First-principles data

| Compound | Space group | Functional | Cell volume per atom [A^3/atom] |
|---|---|---|---|
| AuGe3La2Ni4 | P-4m2, No. 115 | r²SCAN | 17.5 |